First-principles data

formula; symmetry; method; remark; bulk modulus divided by modulus of rigidity; longitudinal sound velocity [km s⁻¹]; transverse sound velocity [km s⁻¹]; Debye-averaged speed of sound [km s⁻¹]; Debye temperature [K]; κ_L,min [W/mK]
K₂ReH₉ (potassium rhenium hydride); P-62m, No. 189; DFT (r2SCAN); -; 2.05; 3.19; 1.74; 1.94; 252; 0.71
TlDyP2Se6; P21; r2SCAN+rVV10; -; 1.88; 2.95; 1.65; 1.83; 185; 0.40
CsZnBP₂O₈; P-1, No. 2; DFT (r2SCAN); -; 2.01; 4.06; 2.22; 2.48; 303; 0.80
TiTaP₂ (titanium tantalum phosphide); P-3m1, No. 164; DFT (r2SCAN); metallic, and in good metals electrons carry most of the heat; 1.74; 6.16; 3.52; 3.91; 464; 1.2
LaRuIn2; Cmcm; DFT (r2SCAN); metallic, and in good metals electrons carry most of the heat; 3.11; 3.60; 1.71; 1.92; 200; 0.48
Y5ZrZn4; P4/mmm; DFT (r2SCAN); metallic, and in good metals electrons carry most of the heat; 1.88; 4.36; 2.43; 2.71; 281; 0.62
α-HfSb₂; -; DFT (r2SCAN); metallic, and in good metals electrons carry most of the heat; 1.66; 4.09; 2.36; 2.62; 270; 0.58
Sr₂LaZn₆ intermetallic; P6/mmm, No. 191; DFT (r2SCAN); metallic, and in good metals electrons carry most of the heat; 2.73; 3.55; 1.76; 1.98; 203; 0.47